When Ba11Zr5Sb6O33 in R3m, no. 160 is calculated with an independent-particle absorption spectrum (r2SCAN, shifted to HSE06's gap), the theoretical absorption onset offset E_onset − Eg is 0.19 eV, the birefringence (λ = 589 nm) is 0.046 and the refractive index n (λ = 589 nm) is 2.24. When Al on Ge's site in BaGeOF4 in Pbcm is calculated with r2SCAN with HSE06 band edges (remark: further charges may be stable), the (0/-1) level relative to the valence band maximum is 2.12 eV and the (0/-1) level's depth below the conduction band minimum is 4.15 eV. When a (0 1 0)-oriented surface of gunningite (ZnSO4·H2O) (terminated by half a plane of Zn over 2 O) is calculated with r²SCAN, the azimuthally averaged tensile surface stress is -0.9 N/m. We ran r2SCAN+rVV10 on Ba2MgIn2P4 in C2/m, no. 12 and found that its ratio of bulk to shear moduli (K/G) is 1.85, its longitudinal elastic wave velocity (vl) is 4.33 km/s, its S-wave velocity VS is 2.43 km/s, its mean sound velocity vm is 2.70 km/s, its Debye temperature TD is 273 K and its lower limit of lattice thermal conductivity is 0.59 W m⁻¹ K⁻¹. We ran HSE on AsSe2 in C2 and found that its theoretical Eg^dir is 1.28 eV. We ran r2SCAN+rVV10 on FeC4PH12Br4 in F-43m, no. 216 and found that its Br 4p orbital occupancy per atom is 5.5 and its occupied Br 4p band center relative to the valence band maximum is -1.29 eV. We ran r²SCAN on Ba8PdAu2 in C2/m and found that its C11 is 23.9 GPa, its C12 is 13.9 GPa, its C13 is 9.6 GPa, its C22 is 22.2 GPa, its C23 is 8.5 GPa and its C33 is 27.4 GPa. We ran PET-MAD-S 1.6 (machine-learned potential) on In6P5As in C222, no. 21 (remark: without LO-TO splitting) and found that its ω_max(Γ) is 324 cm⁻¹. We ran r²SCAN on ordered Cs0.75Na0.25Ge in Cmcm, no. 63 and found that its r2SCAN gap without SOC is 1.35 eV. We ran r²SCAN on KNaZnO2 in C2/c, no. 15 and found that its per-axis rms displacement of K atoms from equilibrium at 0 K is 0.067 Å, its per-axis rms displacement of Na atoms from equilibrium at 0 K is 0.062 Å, its per-axis rms displacement of Zn atoms from equilibrium at 0 K is 0.044 Å and its per-axis rms displacement of O atoms from equilibrium at 0 K is 0.064 Å. We ran r²SCAN on Cu2FeGeS4 in I-42m, no. 121 (calculated at 300 K) and found that its cubic anharmonic force as a percentage of the harmonic force at classical thermal displacements is 21, its percentage share of four-phonon interactions in the scattering of heat-conducting phonons is 14 and its off-diagonal contribution to lattice thermal conductivity in percent is 2. We ran r2SCAN with HSE06 band edges on Si on Ga's site in La2GaN3 in C2/c (in equilibrium with the phases into which the crystal would decompose) and found that its formation energy ΔEf with the Fermi level at the center of the bandgap is -0.50 eV. We ran r2SCAN+rVV10 on BaAu2O4(112) with a ZrSe3(001) overlayer and found that its minimum atom–atom distance between film and substrate is 1.74 Å. We ran HSE on spinel cadmium aluminum oxide and found that its theoretical Eg^dir is 4.52 eV. When Mo2Ga2C in P6_3/mmc, no. 194 is calculated with r²SCAN, the surface energy of the most stable facet and termination is 1.48 J m-2 and the work function of the most stable termination of the lowest-energy surface is 4.43 eV. When Sr3Pd2Sb3 in Cmcm, no. 63 is calculated with r2SCAN+rVV10, the bulk modulus B is 60 GPa. We ran r2SCAN + spin-orbit coupling on hole-type charge carriers in ordered Mg0.5Hg0.5SiAs2 in I-4, no. 82 (remark: The undoped crystal's own electrons and holes change the coefficient by 10 μV/K or more up to 10¹⁸ per cm³ at 900 K, and the second set's often at heavier doping and lower temperature too. Those values hang on the gap, and on giving electrons and holes the same relaxation time. r2SCAN usually makes a gap too narrow. HSE06 gives these bands a gap of 1.46 eV) and found that its thermoelectric power (TEP) at 600 K with doping of 1e+18 per cubic centimetre is 645 μV/K, its thermoelectric power (TEP) at 600 K with doping of 1e+19 per cubic centimetre is 450 μV/K, its thermoelectric power (TEP) at 600 K with doping of 1e+20 per cubic centimetre is 272 μV/K and its thermoelectric power (TEP) at 600 K with doping of 1e+21 per cubic centimetre is 127 μV/K. We ran GGA-PBEsol on rock-salt ScSe in Fm-3m and found that its average surface energy γ_avg of the Wulff particle is 0.456 J m-2, its dominant facet family's share of the equilibrium crystal shape (ECS) area is 100 %, its ECS flatness is 1, its elongation of the Wulff shape is 1 and its 5 nm particle formation energy is -1.596 eV per atom. When RbMnTiSe3 in P2_1/m, no. 11 is calculated with r2SCAN+rVV10 shifted to the HSE06 gap, the theoretical optical absorption onset relative to Eg is 0.20 eV, the direct absorption edge (α = 10 μm⁻¹) is 2.20 eV, the absorption coefficient at 589 nm from direct transitions is 3.5 per μm and the ideal solar cell efficiency for a 0.5 μm thick absorber with direct absorption only is 24.8 %. When RbAu3Se2 in P-3m1 is calculated with r2SCAN + spin-orbit coupling, the thermoelectric power of the undoped crystal at 900 K is -95 μV/K. When HfAuAl in F-43m, no. 216 (+0.5% (001) biaxial strain) is calculated with SCAN, the cell volume per atom is 20.0 Å^3/atom. When Sr5Mg2 in C2/c is calculated with r²SCAN, the net magnetic moment μ is 0.00 μ_B/atom. When CaPt3O6 in Immm, no. 71 is calculated with r²SCAN, the absolute ratio of negative- to positive-Grüneisen mode contributions to thermal expansion at 300 K, calculated with r²SCAN is 0.00 % and the r2SCAN full-QHA average linear CTE at 300 K is 6.9 ppm/K. When hole-type charge carriers in beta-hafnium molybdate in C2/c, no. 15 is calculated with r2SCAN + spin-orbit coupling, the peak relaxation-time-normalized power factor at 300 K is 14 ×10¹⁰ W/(m K² s), the peak relaxation-time-normalized power factor at 600 K is 18 ×10¹⁰ W/(m K² s) and the peak relaxation-time-normalized power factor at 900 K is 18 ×10¹⁰ W/(m K² s).